{"compound": "Zr5GaSn3", "space_group": "P63/mcm", "method": "r²SCAN", "volume of the unit cell (Z = 2) [Å³]": 385.9}
{"compound": "elpasolite Rb2NaInF6", "method": "PBEsol+D3", "unit-cell volume [Å³]": 636.1, "number of atoms in the cell": 40}
{"compound": "teepleite (Na2[B(OH)4]Cl)", "method": "r²SCAN", "unit-cell volume (24 atoms) [Å³]": 250.3}
{"compound": "orthorhombic Sr2Si5N8", "space_group": "Pmn21", "method": "r²SCAN", "cell volume (Z = 2) [Å³]": 363.9, "volume per atom [Å³]": 12.13}
{"compound": "Hf2Ti2CN3", "space_group": "R3m", "method": "PET-OMAD-S (machine-learned potential)", "cell volume V (hexagonal axes) [Å³]": 253.4, "number of atoms in the cell": 24}
{"compound": "tetragonal Au4Co3", "space_group": "I4/mmm", "method": "SevenNet-l3i5 (machine-learned potential)", "cell volume [Å³]": 210.7, "number of atoms in the cell": 14}
{"compound": "triclinic K2H4FeS2O10", "space_group": "P-1", "method": "GGA-PBEsol", "cell volume [Å³]": 221.4, "number of formula units Z": 1}
{"compound": "monoclinic BaZrSiO5", "space_group": "C2/c", "method": "OFR2", "cell volume V [Å³]": 455.2, "number of atoms in the cell": 32}
{"compound": "orthorhombic CsPbF3", "space_group": "Pnma", "method": "r²SCAN", "conventional cell volume [Å³]": 445.0, "number of atoms in the cell": 20}
{"compound": "Li2C2", "space_group": "Immm", "method": "r²SCAN+rVV10", "cell volume V (Z = 2) [Å³]": 92.24}
{"compound": "Mn3BeAlSi4", "space_group": "Fdd2", "method": "GGA-PBE", "cell volume V [Å³]": 812.9, "number of formula units Z": 8}
{"compound": "tetragonal Eu4As2O", "space_group": "I4/mmm", "method": "r²SCAN", "volume of the conventional unit cell (14 atoms) [Å³]": 357.7}
{"compound": "GaNbWO6", "space_group": "P-421m", "method": "r²SCAN", "volume of the unit cell (18 atoms) [Å³]": 196.0}
{"compound": "zircon-type YCrO4", "method": "r²SCAN", "unit cell volume (Z = 4) [Å³]": 318.1, "volume per atom [Å³]": 13.25}
{"compound": "MnO", "space_group": "Pca21", "method": "r²SCAN+U", "conventional cell volume (32 atoms) [Å³]": 433.6}
{"compound": "Bi2CuAlS5", "space_group": "Cmc21", "method": "r²SCAN+rVV10", "unit-cell volume [Å³]": 1607, "number of formula units Z": 8, "volume per atom [Å³]": 22.32}